Calculated properties

[band alignment in G0W0 (on r2SCAN's bands)] Ca3SnSe4 [R-3m], (01-18) surface: surface G₀W₀ ionisation potential (IP) = 4.94 eV, depth of the G0W0 quasiparticle conduction band edge below the vacuum level = 2.45 eV